Computed values

monoclinic Mg-Ga-Al compound MgGa2Al2 [C2/c, #15]; r²SCAN; cell volume per atom 18 Å³/atom
GeCl2Br2 [C2/c], at 4.5 GPa; rev-vdW-DF2; cell volume per atom 24 Å³/atom
orthorhombic Li2CuAsO4 [Pmn21, #31]; r²SCAN; cell volume per atom 11 Å³/atom
trigonal ordered AlP0.5As0.5 [P3m1, #156]; GGA-PBEsol; cell volume per atom 22 Å³/atom
La6Fe9Al5 [I4/mcm]; r²SCAN; cell volume per atom 21 Å³/atom
rhombohedral bismuth indium telluride (Bi2InTe3) [R-3m, #166]; r²SCAN+rVV10; cell volume per atom 36 Å³/atom
rhombohedral Sc-Ni-In compound Sc2Ni9In [R-3m, #166]; r²SCAN; cell volume per atom 13 Å³/atom
Ba2CaS3 [P-3m1]; r²SCAN; cell volume per atom 30 Å³/atom